First-principles data

Zn₂MnBr₈ in C2/m, no. 12 was studied in r2SCAN+U+rVV10 shifted to the HSE06 gap, where its RI (long-wavelength limit) equals 3.49, its ε_∞ equals 12.1, its optical birefringence (λ → ∞) equals 0.907, its Δn(589 nm) equals 1.682 and its energy at which direct absorption first reaches 1 per micrometre equals 0.72 eV.
Within r2SCAN shifted to the HSE06 gap, Pm₃DyO₆ in R-3, no. 148 is found to have a RI (long-wavelength limit) of 1.93, an ε_∞ of 3.72, a real refractive index (589 nm) of 1.96, an optical birefringence (λ → ∞) of 0.001, a Δn(589 nm) of 0.001 and a ν_d of 41.
Within r2SCAN shifted to the HSE06 gap, LiLa₂PuS₅ in Cmc2₁, no. 36 is found to have a RI (long-wavelength limit) of 2.53, an ε_∞ of 6.38, a real refractive index (589 nm) of 2.74, an optical birefringence (λ → ∞) of 0.034, a Δn(589 nm) of 0.287 and an energy at which direct absorption first reaches 1 per micrometre of 1.83 eV.
Within r2SCAN shifted to the HSE06 gap, Y₆MnGe₂S₁₄ in P3, no. 143 is found to have a RI (long-wavelength limit) of 2.53, an ε_∞ of 6.39, a real refractive index (589 nm) of 2.67, an optical birefringence (λ → ∞) of 0.032, a Δn(589 nm) of 0.037 and an energy at which direct absorption first reaches 1 per micrometre of 2.72 eV.